Q: What does r2SCAN+U give for trigonal strontium manganese tungsten oxide (Sr3Mn2WO9) (P-3m1, no. 164)?
A: The colour CIELAB (L*) is 48, the colour CIELAB (a*) is 5, the colour CIELAB (b*) is 16 and the colour CIELAB (C*) is 16.

Task: estimate the r2SCAN+rVV10 result for monoclinic In2SnBi2 intermetallic (C2/m, no. 12).
Answer: colour CIELAB (L*) 89, colour CIELAB (a*) 0.00, colour CIELAB (b*) 1 and colour CIELAB (C*) 1

Task: estimate the r²SCAN result for tetragonal CrNi9Al2 intermetallic (P4/mmm, no. 123).
Answer: colour CIELAB (L*) 86, colour CIELAB (a*) 0.00, colour CIELAB (b*) 3 and colour CIELAB (C*) 3

Q: What does r²SCAN give for LaY2InC (P4/mmm)?
A: The colour CIELAB (L*) is 74, the colour CIELAB (a*) is 2, the colour CIELAB (b*) is -4 and the colour CIELAB (C*) is 4.

Q: What does r²SCAN give for cubic Nb6SnBi intermetallic (Pm-3, no. 200)?
A: The colour CIELAB (L*) is 80, the colour CIELAB (a*) is -1, the colour CIELAB (b*) is 1 and the colour CIELAB (C*) is 1.

Q: What does r²SCAN give for tetragonal GeSi2P4 (P-42m, no. 111)?
A: The colour CIELAB (L*) is 67, the colour CIELAB (a*) is 1, the colour CIELAB (b*) is -2 and the colour CIELAB (C*) is 2.

Q: What does r2SCAN+rVV10 give for PdPtAuTe4 (Imma)?
A: The colour CIELAB (L*) is 75, the colour CIELAB (a*) is 1, the colour CIELAB (b*) is -4 and the colour CIELAB (C*) is 4.

Task: estimate the r²SCAN result for tetragonal strontium magnesium iridium arsenide (Sr2MgIr3As4) (P-4m2, no. 115).
Answer: colour CIELAB (L*) 69, colour CIELAB (a*) 4, colour CIELAB (b*) 14 and colour CIELAB (C*) 15

Q: What does r2SCAN+rVV10 give for BaLaMn2Se5 (P4/mmm)?
A: The colour CIELAB (L*) is 60, the colour CIELAB (a*) is -2, the colour CIELAB (b*) is -7 and the colour CIELAB (C*) is 7.

Q: What does r²SCAN give for BaYZn2 (P4/mmm)?
A: The colour CIELAB (L*) is 78, the colour CIELAB (a*) is -2, the colour CIELAB (b*) is 0.00 and the colour CIELAB (C*) is 2.

Task: estimate the r²SCAN result for monoclinic La2IrZn intermetallic (P21/m, no. 11).
Answer: colour CIELAB (L*) 74, colour CIELAB (a*) 5, colour CIELAB (b*) 3 and colour CIELAB (C*) 6

Task: estimate the r²SCAN result for Hf4PN3 (P63/mmc).
Answer: colour CIELAB (L*) 89, colour CIELAB (a*) -6, colour CIELAB (b*) 9 and colour CIELAB (C*) 11

Q: What does r²SCAN give for orthorhombic YPt2Sn intermetallic (Cmcm, no. 63)?
A: The colour CIELAB (L*) is 74, the colour CIELAB (a*) is 1, the colour CIELAB (b*) is 0.00 and the colour CIELAB (C*) is 1.

Task: estimate the r²SCAN result for monoclinic cobalt ruthenium arsenide (CoRu3As8) (P2/m, no. 10).
Answer: colour CIELAB (L*) 74, colour CIELAB (a*) 0.00, colour CIELAB (b*) -3 and colour CIELAB (C*) 3

Q: What does r²SCAN give for tetragonal CuGa5 intermetallic (I4/mcm, no. 140)?
A: The colour CIELAB (L*) is 93, the colour CIELAB (a*) is 0.00, the colour CIELAB (b*) is 0.00 and the colour CIELAB (C*) is 1.

Q: What does r²SCAN give for Sc2ZrPtO (P4/mmm)?
A: The colour CIELAB (L*) is 78, the colour CIELAB (a*) is -8, the colour CIELAB (b*) is 5 and the colour CIELAB (C*) is 10.

Task: estimate the r²SCAN result for orthorhombic yttrium zinc silicide (Y6Zn5Si) (Cmmm, no. 65).
Answer: colour CIELAB (L*) 78, colour CIELAB (a*) 1, colour CIELAB (b*) 1 and colour CIELAB (C*) 1

Task: estimate the r²SCAN result for orthorhombic Ca6Zn5In intermetallic (Cmmm, no. 65).
Answer: colour CIELAB (L*) 78, colour CIELAB (a*) -4, colour CIELAB (b*) -5 and colour CIELAB (C*) 6

Task: estimate the r²SCAN result for tetragonal zirconium cobalt silicide (Zr4Co4Si7) (I4/mmm, no. 139).
Answer: colour CIELAB (L*) 73, colour CIELAB (a*) 0.00, colour CIELAB (b*) 0.00 and colour CIELAB (C*) 0.00

Q: What does r²SCAN give for orthorhombic Y2GeSi2 (Immm, no. 71)?
A: The colour CIELAB (L*) is 80, the colour CIELAB (a*) is -1, the colour CIELAB (b*) is 2 and the colour CIELAB (C*) is 2.

Task: estimate the r²SCAN result for tetragonal scandium titanium platinum nitride (ScTi2PtN) (I4/mcm, no. 140).
Answer: colour CIELAB (L*) 77, colour CIELAB (a*) 3, colour CIELAB (b*) 9 and colour CIELAB (C*) 10

Q: What does r²SCAN give for orthorhombic Ca3Au3Sn2 intermetallic (Cmcm, no. 63)?
A: The colour CIELAB (L*) is 80, the colour CIELAB (a*) is -1, the colour CIELAB (b*) is 5 and the colour CIELAB (C*) is 5.

Task: estimate the r²SCAN result for rhombohedral Zn17Al2 intermetallic (R-3m, no. 166).
Answer: colour CIELAB (L*) 93, colour CIELAB (a*) 0.00, colour CIELAB (b*) 0.00 and colour CIELAB (C*) 0.00

Q: What does r2SCAN+rVV10 give for monoclinic strontium scandium hafnium arsenide (Sr3ScHf2As6) (C2/m, no. 12)?
A: The colour CIELAB (L*) is 69, the colour CIELAB (a*) is -4, the colour CIELAB (b*) is 11 and the colour CIELAB (C*) is 11.

Task: estimate the r²SCAN result for LaSnO (P4/nmm).
Answer: colour CIELAB (L*) 73, colour CIELAB (a*) 2, colour CIELAB (b*) -8 and colour CIELAB (C*) 8

Task: estimate the r²SCAN result for monoclinic Ca2PdGa3 intermetallic (Cm, no. 8).
Answer: colour CIELAB (L*) 80, colour CIELAB (a*) -1, colour CIELAB (b*) 0.00 and colour CIELAB (C*) 1

Q: What does r2SCAN+rVV10 give for monoclinic PdNTe (P21/c, no. 14)?
A: The colour CIELAB (L*) is 73, the colour CIELAB (a*) is 2, the colour CIELAB (b*) is 15 and the colour CIELAB (C*) is 15.

Task: estimate the r²SCAN result for monoclinic Sr2IrIn2 intermetallic (C2/m, no. 12).
Answer: colour CIELAB (L*) 77, colour CIELAB (a*) -1, colour CIELAB (b*) 2 and colour CIELAB (C*) 2

Task: estimate the r2SCAN+rVV10 result for monoclinic Y2RhBi intermetallic (P21/m, no. 11).
Answer: colour CIELAB (L*) 74, colour CIELAB (a*) 2, colour CIELAB (b*) 1 and colour CIELAB (C*) 2

Task: estimate the r²SCAN result for orthorhombic Sc7Pd2TeSe (Imm2, no. 44).
Answer: colour CIELAB (L*) 70, colour CIELAB (a*) 4, colour CIELAB (b*) 7 and colour CIELAB (C*) 8

Q: What does r2SCAN+rVV10 give for orthorhombic protactinium selenide (PaSe5) (Cmcm, no. 63)?
A: The colour CIELAB (L*) is 62, the colour CIELAB (a*) is 0.00, the colour CIELAB (b*) is -5 and the colour CIELAB (C*) is 5.

Task: estimate the r2SCAN+rVV10 result for orthorhombic ScSe2S (Cmcm, no. 63).
Answer: colour CIELAB (L*) 79, colour CIELAB (a*) 12, colour CIELAB (b*) 9 and colour CIELAB (C*) 15